* As<sub>4</sub>B<sub>3</sub>In [Cm]: PBEsol unit cell volume (Z = 2) 266.1 Å³
* YAlGaN3 [P3m1]: PET-OMAD-S (machine-learned potential) unit cell volume (6 atoms) 63.81 Å³, volume per atom 10.63 Å³
* MgMnGeO4 [Pnma]: r2SCAN+U unit cell volume 325.6 Å³, number of formula units Z 4, volume per atom 11.63 Å³
* AlCo<sub>2</sub>CuPt<sub>4</sub> [Cm]: EAM (force field) unit cell volume 215.3 Å³, number of atoms in the cell 16, volume per atom 13.46 Å³
* TiNb2Al9 [P-3m1]: PBEsol unit cell volume 186.4 Å³, number of atoms in the cell 12
* orthorhombic SnTi<sub>3</sub>: r2SCAN+rVV10 unit cell volume 282.7 Å³, number of atoms in the cell 16
* Ge3Sn [R-3m]: GFN1-xTB (tight binding) unit cell volume (hexagonal axes, 24 atoms) 632.3 Å³
* Sc<sub>7</sub>Ti [P-6m2]: r2SCAN unit cell volume 190.3 Å³, number of atoms in the cell 8, volume per atom 23.79 Å³
* ordered Sr<sub>0.25</sub>Ca<sub>0.75</sub>Se [P6<sub>3</sub>mc]: r2SCAN+rVV10 unit cell volume (16 atoms) 432.5 Å³, volume per atom 27.03 Å³
* AuCs<sub>2</sub>H [P4/mmm]: r2SCAN unit cell volume 134.5 Å³, number of atoms in the cell 4
* Li<sub>2</sub>NiO<sub>2</sub> [P-3m1]: r2SCAN unit cell volume 41.39 Å³, number of formula units Z 1
* N<sub>3</sub>Ti<sub>2</sub>Zr [P-3m1]: optB88-vdW unit cell volume 63.01 Å³, number of atoms in the cell 6